First-principles data

Formula & Space group & Case & Functional & Remark & Result \\
\hline
AlAs₁₋ₓSbₓ (x = 0.3125)/GaAs₁₋ₓSbₓ (x = 0.375), (001) orientation, at the in-plane lattice constant of InP & - & - & HSE06+SOC & - & conduction-band edge of GaAs₀.₆₂₅Sb₀.₃₇₅ above that of AlAs₀.₆₈₇₅Sb₀.₃₁₂₅ -0.383 eV; valence-band edge of AlAs₀.₆₈₇₅Sb₀.₃₁₂₅ above that of GaAs₀.₆₂₅Sb₀.₃₇₅ -0.503 eV; calculated energy gap of AlAs₀.₆₈₇₅Sb₀.₃₁₂₅ 1.523 eV; calculated energy gap of GaAs₀.₆₂₅Sb₀.₃₇₅ 0.637 eV \\
K₃Tb(PO₄)₂ & P2₁/m, #11 & - & r2SCAN meta-GGA & - & bulk elastic modulus 61 GPa \\
In2WO6 & Pbcn & no spin & r2SCAN+rVV10 & - & calculated smallest direct gap 3.08 eV \\
Ti₅Ir₆Al & Immm, #71 & - & HSE12 & - & N(E) within ~0.4 eV of E_F 0.279 states/eV per atom \\
SrPd₂SnAs & P4/nmm, #129 & neutral As-site vacancy (V(As)), relative to the pure elements, supercell of 30 atoms & r2SCAN+rVV10 & - & E_form 1.23 eV \\
Ta2V2C3 & R3m & - & r2SCAN meta-GGA & - & average volume per atom 11.1 Å^3/atom \\
Ba₃SnN & Imma, #74 & - & r2SCAN meta-GGA & - & average volume per atom 34.5 Å^3/atom \\
Sr₂Co₀.₂₅Ca₀.₇₅WO₆ & P1̄, #2 & random alloy & HSE06 hybrid DFT & - & calculated band gap E_g 3.72 eV \\
Li₂MgNpS₄ & P2/m, #10 & - & r2SCAN meta-GGA & - & Np-projected spin moment magnitude from a calculation with spin-orbit coupling 2.76 μB \\
FePd₂Te₂ & P2₁/m, #11 & - & r2SCAN meta-GGA & - & bulk elastic modulus 72 GPa \\
Mg5AgIn4 & P4/mmm & - & r2SCAN meta-GGA & - & interband imaginary permittivity ε″ at 0.5 eV 90; interband imaginary permittivity ε″ at 0.75 eV 42; interband imaginary permittivity ε″ at 1 eV 42; interband imaginary permittivity ε″ at 1.25 eV 45; interband imaginary permittivity ε″ at 1.5 eV 26; interband imaginary permittivity ε″ at 2 eV 14 \\
V7Rh & I4/mmm & (100) surface, 10.4 Å film & r2SCAN+SOC & doubtful: it includes the strain energy of another functional's geometry & surface energy γ 2.81 J/m^2 \\
Ni₈Pt₂Si & C2/m, #12 & - & r2SCAN meta-GGA & - & formation energy per atom -0.18 eV/atom \\
Hg3ZnSe3Te & Pmm2 & - & GGA-PBEsol & - & average volume per atom 28.7 Å^3/atom \\
CaIn(BO3)2 & R-3 & - & HSE06 hybrid DFT & - & calculated bandgap E_g for a single spin orientation 6.38 eV \\
BaMg₂Si₂O₇ & C2/c, #15 & - & r2SCAN meta-GGA & - & average electron effective mass 0.43 m_0 \\
BaB₂Se₄ & I4/m, #87 & - & r2SCAN meta-GGA & - & basal-plane hole effective mass 0.82 m_0; hole eff. mass (c direction) 1.1 m_0 \\
Ti2Pt2GaSb & I-42d & - & r2SCAN+SOC & The undoped crystal's own electrons and holes change the coefficient by 10 μV/K or more up to 10¹⁸ per cm³ at 600 K and up to 10¹⁹ at 900 K, and the second set's often at heavier doping and lower temperature too. Those values hang on the gap, and on giving electrons and holes the same relaxation time. HSE06 gives these bands a gap of 1.34 eV & intrinsic electrical conductivity divided by the relaxation time at 600 K 0.0034 ×10¹⁸ per Ω m s; intrinsic electrical conductivity divided by the relaxation time at 900 K 0.082 ×10¹⁸ per Ω m s \\
MgGaAlO₄ & Imma, #74 & - & r2SCAN meta-GGA & - & total magnetic moment per atom 0.00 Bohr magnetons per atom \\
Rh2O3(II)-type Al₂O₃ & - & absolute temperature 600 K & r2SCAN meta-GGA & - & phononic part of the thermal conductivity 9.8 W/mK; lattice thermal conductivity without isotope scattering 9.9 W/mK; lattice thermal conductivity κ_L for 100 nm grains 8.3 W/mK; thermal diffusivity α (lattice only) 2.2 mm²/s; heat capacity at constant volume (C_v) 4.40 MJ/(m³ K); heat-capacity-weighted mean anharmonic linewidth relative to frequency (%) 2.1 \\
BaLaAuTe₃ & Pnma, #62 & - & r2SCAN+rVV10 & - & calculated lowest direct energy gap with spin–orbit effects 0.95 eV \\
double perovskite Ca₂CoTeO₆ & - & (112̄)-oriented surface, 0.5 O (out of 2 O) termination above a half-occupied layer of CoTe, 1.5 O (out of 2 O) and O & r2SCAN+U & - & surface energy γ 1.29 J/m^2 \\
A-La₂O₃ & - & Hf substituting for La complexed with Hf substituting for La (Hf(La)–Hf(La)) & PBE0 & - & (+2/0) defect level above the top of the valence band 5.01 eV \\
MoPt₂Cu & P4/mmm, #123 & - & GGA-PBEsol & - & cell parameter a 2.744 Å; length of lattice vector c 7.467 Å; density ρ 16.23 g/cc; average nearest-neighbour interatomic distance 2.675 Å \\